With optPBE-vdW, we obtain for Cd<sub>3</sub>Se<sub>2</sub>Te in #156 a lowest ω<sub>opt</sub>(Γ) (< 0 if imaginary) of 27.97 cm^-1.
With DFT-r2SCAN, we obtain for Au<sub>2</sub>Al<sub>2</sub>Se<sub>3</sub>S in #5 an energy above the convex hull of 95 meV per atom, a cohesive energy (E<sub>coh</sub>) of 3.70 eV/atom, a volumetric mass density of 6.30 g/cc and a formation energy per atom including spin-orbit coupling of -0.617 eV/atom.
Calculations on the potassium silver chromium oxide KAgCr<sub>2</sub>O<sub>7</sub> in #62 with DFT-HSE06 yield a calculated energy band gap of 2.49 eV.
Calculations on BaUTeO<sub>6</sub> in #163 with DFT-r2SCAN yield an electric field gradient (EFG) V<sub>zz</sub> at tellurium nuclei of -6.09 ×10²¹ V/m², a Te-site field-gradient asymmetry parameter of 0.00, an electric field gradient (EFG) V<sub>zz</sub> at oxygen nuclei of 5.68 ×10²¹ V/m², an O-site field-gradient asymmetry parameter of 0.10, an O NQCC (absolute value) of 3.52 MHz and a highest pure quadrupole resonance frequency of oxygen of 1.05 MHz.
Calculations on the silver copper aluminum oxide Ag<sub>2</sub>CuAlO<sub>4</sub> in #10 with r2SCAN and HSE06 yield a high-frequency dielectric constant of 7.51, an ionic part of the relative permittivity of 3.85, a n of 2.74, a linear birefringence of 0.321, a sub-gap reflectivity R of 0.217 and an electronic polarizability of 14.8 Å³ per formula unit.
Calculations on the barium copper bismuth antimonide Ba<sub>2</sub>Cu<sub>4</sub>BiSb<sub>3</sub> in #115 with DFT-r2SCAN yield a real part of the relative permittivity at 633 nm of 9.8 and an imaginary part of the dielectric constant at a wavelength of 633 nm of 8.5.
Calculations on the cesium barium niobium selenide CsBaNbSe<sub>4</sub> in #11 with r2SCAN+rVV10 yield an electric field gradient (EFG) V<sub>zz</sub> at cesium nuclei of 3.27 ×10²¹ V/m², a Cs-site field-gradient asymmetry parameter of 0.23, a Cs NQCC (absolute value) of 0.271 MHz, a highest pure quadrupole resonance frequency of cesium of 0.058 MHz, an electric field gradient (EFG) V<sub>zz</sub> at barium nuclei of -6.52 ×10²¹ V/m² and a Ba-site field-gradient asymmetry parameter of 0.88.
Calculations on Gd3NbO7 in C2221 (at 300 K) with DFT-r2SCAN yield a frequency at 50% cumulative lattice thermal conductivity for 100 nm grains of 64 cm^-1 and a frequency at 90% cumulative lattice thermal conductivity for 100 nm grains of 294 cm^-1.